KLiCuBr4 (P-1); r²SCAN+rVV10; nearest neighbours (Cu–Br): 2.38 Å; nearest neighbours (Li–Br): 2.55 Å; nearest neighbours (K–Br): 3.29 Å
orthorhombic Rb2Hg3Se4 (Ibam); r²SCAN+rVV10; nearest neighbours (Hg–Se): 2.48 Å; nearest neighbours (Rb–Se): 3.49 Å
perovskite-type LuRh3B; DFT (r2SCAN); nearest neighbours (Rh–B): 2.07 Å; nearest neighbours (Lu–Rh): 2.93 Å
monoclinic YMnTeO6 (C2/c); r²SCAN+U; nearest neighbours (Te–O): 1.89 Å; nearest neighbours (Mn–O): 1.94 Å; nearest neighbours (Y–O): 2.26 Å
Na3U2NpS6 (C2/m); DFT (r2SCAN); nearest neighbours (U–S): 2.82 Å; nearest neighbours (Np–S): 2.83 Å; nearest neighbours (Na–S): 2.93 Å
V2Ni6Ru (C2/m); DFT (r2SCAN); nearest neighbours (V–Ni): 2.45 Å; nearest neighbours (Ni–Ni): 2.47 Å; nearest neighbours (V–Ru): 2.51 Å
YNi(SO4)(OH)3 (Pnma); r²SCAN+U; nearest neighbours (H–O): 0.97 Å; nearest neighbours (S–O): 1.47 Å; nearest neighbours (Ni–O): 2.02 Å; nearest neighbours (Y–O): 2.28 Å
KTlSiTe2Se (C2/m); r²SCAN+rVV10; nearest neighbours (Si–Se): 2.23 Å; nearest neighbours (Si–Te): 2.49 Å; nearest neighbours (Tl–Se): 3.14 Å; nearest neighbours (K–Se): 3.32 Å
monoclinic SrPd3Ag9 (C2/m); DFT (r2SCAN); nearest neighbours (Pd–Ag): 2.71 Å; nearest neighbours (Ag–Ag): 2.72 Å; nearest neighbours (Sr–Ag): 3.30 Å
orthorhombic LaPt4Ga (Cmmm); DFT (r2SCAN); nearest neighbours (Pt–Ga): 2.63 Å; nearest neighbours (La–Pt): 3.01 Å
tetragonal Zr2VPt9 (P4/mmm); DFT (r2SCAN); nearest neighbours (Pt–Pt): 2.77 Å; nearest neighbours (V–Pt): 2.77 Å; nearest neighbours (Zr–Pt): 2.82 Å
V3Mo3Fe (P21/m); DFT (r2SCAN); nearest neighbours (V–Mo): 2.55 Å; nearest neighbours (Mo–Fe): 2.57 Å; nearest neighbours (V–Fe): 2.58 Å